Calculated properties

| crystal | space group | functional | result |
|---|---|---|---|
| La2CoGe | R3m | PET-OMat-S (machine-learned potential) | conventional cell volume (hexagonal axes, 12 atoms) 350.7 Å³ |
| CsBa<sub>2</sub>GeS<sub>4</sub>Cl | P2<sub>1</sub>/c, no. 14 | r2SCAN+rVV10 | unit cell volume (36 atoms) 1044 Å³ |
| LiFeHfTiO<sub>6</sub> | R3, no. 146 | MACE-MPA-0 (machine-learned potential) | volume of the unit cell (hexagonal axes) 331.3 Å³; number of formula units Z 3 |
| Zr<sub>3</sub>InN<sub>4</sub> | Pm-3m, no. 221 | SevenNet-0 (machine-learned potential) | unit cell volume (8 atoms) 99.17 Å³ |
| KNbWO<sub>6</sub> | Cm, no. 8 | r2SCAN | volume of the unit cell (Z = 2) 253.3 Å³ |
| WMo<sub>5</sub> | C2/m, no. 12 | PBEsol | conventional cell volume (12 atoms) 184.7 Å³ |
| Ta<sub>5</sub>Ni<sub>2</sub>Ge<sub>3</sub> | C2/m, no. 12 | r2SCAN | volume of the unit cell (Z = 4) 618.4 Å³ |
| Ag3AuSn4 | Cmce | r2SCAN | volume of the unit cell 739.5 Å³; number of formula units Z 4; volume per atom 23.11 Å³ |
| L12 lanthanum tristannide | - | r2SCAN | cell volume (4 atoms) 110.3 Å³ |
| Tl<sub>10</sub>SeI<sub>8</sub> | P31m, no. 157 | PBE | unit-cell volume (19 atoms) 845.9 Å³ |
| ordered SrAgAs<sub>0.5</sub>Sb<sub>0.5</sub> | Amm2, no. 38 | r2SCAN | cell volume (12 atoms) 322.2 Å³ |
| TiWAl<sub>2</sub>Sn<sub>2</sub> | Cc, no. 9 | PBEsol | unit cell volume (Z = 4) 468.7 Å³ |